We ran an independent-particle absorption spectrum with spin-orbit coupling (PBE, with HSE06's shift) on Ag2MgF4 (space group I4/mmm, no. 139) (gap: HSE06, wavelength: 589, thickness: 500) and found that its V_d (with SOC) is 37.5.